Simulation summary

Q: What does DFT (r2SCAN) give for La2Ni7 (R-3m)?
A: The unit-cell volume (hexagonal axes) is 791.6 Å³ and the number of formula units Z is 6.

Task: estimate the r2SCAN+rVV10 result for orthorhombic TaNbB (Cmcm, #63).
Answer: unit cell volume (12 atoms) 163.1 Å³